DFT results

## AlCo<sub>6</sub>P<sub>4</sub> (space group P-6m2)
DFT (r2SCAN) results
conventional cell volume (11 atoms): 120.7 Å³